At the r2SCAN meta-GGA level, trigonal CuFeC (P3m1) shows a conventional cell volume (6 atoms) of 58.74 Å³.

At the MACE-MPA-0 (machine-learned potential) level, Sr2HfTiO6 (I4/m) shows a unit-cell volume of 261.7 Å³, a number of atoms in the cell of 20 and a volume per atom of 13.08 Å³.

According to r2SCAN meta-GGA, monoclinic PtRhCo (C2/m) has a volume of the unit cell (12 atoms) of 162.7 Å³.

According to r²SCAN+rVV10, monoclinic TiZrTe4 (P2/m) has a unit-cell volume of 174.7 Å³ and a number of atoms in the cell of 6.